Simulation summary

With derived from AMSET without the carriers' screening of phonons (r2SCAN's bands fitted to HSE06's, with spin-orbit coupling), and from the phonons' Boltzmann equation (r2SCAN), we obtain for CuBe2GaSe4 (space group I-42m) a dimensionless figure of merit at 600 K, optimized over hole concentration, with the phonon thermal conductivity scaled from 300 K of 0.101.